Simulation summary

Q: What does r2SCAN+rVV10 give for 1T-TiS2 (P-3m1)?
A: The exfoliation energy is 21.7 meV Å⁻².

Task: estimate the r2SCAN+U+rVV10 result for CuMgTeSe3O10 (P1).
Answer: exfoliation energy 33.9 meV Å⁻² and E_exf (no vdW term) 17.5 meV Å⁻²

Q: What does r2SCAN+rVV10 give for CrRhSe4 (C2/m)?
A: The exfoliation energy is 30.1 meV Å⁻², the exfoliation energy is 110 meV per atom, the E_exf (unrelaxed layer) is 39.1 meV Å⁻², the monolayer DOS at EF is 0.62 per eV per atom and the work function of the layer is 5.82 eV.

Q: What does r2SCAN+U+rVV10 give for TiGeO3 (R-3)?
A: The exfoliation energy is 15.8 meV Å⁻², the exfoliation energy is 34 meV per atom, the monolayer E_vac − E_VBM is 6.05 eV and the depth of the monolayer conduction band minimum below the vacuum level is 4.02 eV.

Q: What does r2SCAN+rVV10 give for TaSe5 (Cmcm)?
A: The exfoliation energy is 17.6 meV Å⁻² and the E_exf (no vdW term) is 3.72 meV Å⁻².

Q: What does r2SCAN+rVV10 give for Mn2Te3Se (Pm)?
A: The exfoliation energy is 24.0 meV Å⁻², the exfoliation energy is 102 meV per atom, the monolayer DOS at EF is 0.40 per eV per atom, the vacuum potential jump across the isolated layer is 0.28 eV and the M_tot (monolayer) is 6.19 μB per formula unit.

Q: What does r2SCAN+rVV10 give for Ba2CuGa (R3m)?
A: The exfoliation energy is 28.3 meV Å⁻², the exfoliation energy is 123 meV per atom, the monolayer DOS at EF is 0.20 per eV per atom, the monolayer band overlap is 0.23 eV and the work function of the layer is 2.41 eV.

Task: estimate the r2SCAN+D4 result for arsenic(II) sulfide (AsS) (Pbcn).
Answer: exfoliation energy 23.9 meV Å⁻²